DFT results

We ran r²SCAN with spin–orbit coupling on hole carriers in tetragonal BiSr2 (I4/mmm) (remark: The undoped crystal's own electrons and holes change the coefficient by 10 μV/K or more up to 10²⁰ per cm³ at 300 K, up to 10²¹ at 600 K and up to 10²¹ at 900 K, and the second set's often at heavier doping and lower temperature too. Those values, of which some even have their sign reversed, hang on the overlap, and on giving electrons and holes the same relaxation time. r2SCAN can close a real gap. HSE06 gives these bands no gap) and found that its highest power factor over relaxation time (600 K) is 1.7 ×10¹⁰ W/(m K² s) and its highest power factor over relaxation time (900 K) is 0.83 ×10¹⁰ W/(m K² s).
When holes in MgSc2HfN4 (P2/m) is calculated with r²SCAN with spin–orbit coupling (remark: The undoped crystal's own electrons and holes change the coefficient by 10 μV/K or more up to 10¹⁸ per cm³ at 300 K, up to 10²⁰ at 600 K and up to 10²⁰ at 900 K, and the second set's often at heavier doping and lower temperature too. Those values, of which some even have their sign reversed, hang on the gap, and on giving electrons and holes the same relaxation time. r2SCAN usually makes a gap too narrow. HSE06 gives these bands a gap of 0.72 eV), the highest power factor over relaxation time (300 K) is 8.6 ×10¹⁰ W/(m K² s), the highest power factor over relaxation time (600 K) is 26 ×10¹⁰ W/(m K² s) and the highest power factor over relaxation time (900 K) is 48 ×10¹⁰ W/(m K² s).
We ran r²SCAN with spin–orbit coupling on n-type carriers in tetragonal Ti3Sr4O10 (I4/mmm) and found that its highest power factor over relaxation time (300 K) is 8.2 ×10¹⁰ W/(m K² s), its highest power factor over relaxation time (600 K) is 18 ×10¹⁰ W/(m K² s) and its highest power factor over relaxation time (900 K) is 31 ×10¹⁰ W/(m K² s).
When n-type carriers in hexagonal Mo3CsS3 (P63/m) is calculated with HSE06 with spin–orbit coupling, the highest power factor over relaxation time (600 K) is 4.6 ×10¹⁰ W/(m K² s) and the highest power factor over relaxation time (900 K) is 6.1 ×10¹⁰ W/(m K² s).
We ran r²SCAN with spin–orbit coupling on n-type carriers in monoclinic Be2Ge2As3P (C2) (remark: The undoped crystal's own electrons and holes change the coefficient by 10 μV/K or more up to 10¹⁸ per cm³ at 900 K, and the second set's often at heavier doping and lower temperature too. Those values hang on the gap, and on giving electrons and holes the same relaxation time. r2SCAN usually makes a gap too narrow. HSE06 gives these bands a gap of 1.24 eV) and found that its highest power factor over relaxation time (300 K) is 6.4 ×10¹⁰ W/(m K² s), its highest power factor over relaxation time (600 K) is 29 ×10¹⁰ W/(m K² s) and its highest power factor over relaxation time (900 K) is 67 ×10¹⁰ W/(m K² s).
When holes in CaBi2HfO6 (R3) is calculated with HSE06 with spin–orbit coupling (remark: The holes are so heavy that they may hop rather than move in bands, which the calculation assumes), the highest power factor over relaxation time (300 K) is 11 ×10¹⁰ W/(m K² s), the highest power factor over relaxation time (600 K) is 10 ×10¹⁰ W/(m K² s) and the highest power factor over relaxation time (900 K) is 11 ×10¹⁰ W/(m K² s).
We ran HSE06 with spin–orbit coupling on n-type carriers in triclinic TeSe3O (P1) and found that its highest power factor over relaxation time (300 K) is 9.2 ×10¹⁰ W/(m K² s), its highest power factor over relaxation time (600 K) is 19 ×10¹⁰ W/(m K² s) and its highest power factor over relaxation time (900 K) is 23 ×10¹⁰ W/(m K² s).
We ran HSE06 with spin–orbit coupling on hole carriers in orthorhombic Sn2SrO3 (Pcca) and found that its highest power factor over relaxation time (300 K) is 5.2 ×10¹⁰ W/(m K² s), its highest power factor over relaxation time (600 K) is 12 ×10¹⁰ W/(m K² s) and its highest power factor over relaxation time (900 K) is 15 ×10¹⁰ W/(m K² s).
When electrons in Zn2TeS (Cm) is calculated with HSE06 with spin–orbit coupling, the highest power factor over relaxation time (300 K) is 1.6 ×10¹⁰ W/(m K² s), the highest power factor over relaxation time (600 K) is 5.3 ×10¹⁰ W/(m K² s) and the highest power factor over relaxation time (900 K) is 13 ×10¹⁰ W/(m K² s).
When electrons in Cd2UO5 (C2/c) is calculated with r²SCAN with spin–orbit coupling (remark: The electrons are so heavy that they may hop rather than move in bands, which the calculation assumes), the highest power factor over relaxation time (300 K) is 1.5 ×10¹⁰ W/(m K² s), the highest power factor over relaxation time (600 K) is 0.81 ×10¹⁰ W/(m K² s) and the highest power factor over relaxation time (900 K) is 0.56 ×10¹⁰ W/(m K² s).
When holes in BaVO2(PO4) (P21/c) is calculated with HSE06 with spin–orbit coupling, the highest power factor over relaxation time (300 K) is 4.4 ×10¹⁰ W/(m K² s), the highest power factor over relaxation time (600 K) is 5.7 ×10¹⁰ W/(m K² s) and the highest power factor over relaxation time (900 K) is 6.6 ×10¹⁰ W/(m K² s).
We ran HSE06 with spin–orbit coupling on hole carriers in orthorhombic Na2Ca2C3O9 (Amm2) and found that its highest power factor over relaxation time (300 K) is 8.4 ×10¹⁰ W/(m K² s), its highest power factor over relaxation time (600 K) is 16 ×10¹⁰ W/(m K² s) and its highest power factor over relaxation time (900 K) is 20 ×10¹⁰ W/(m K² s).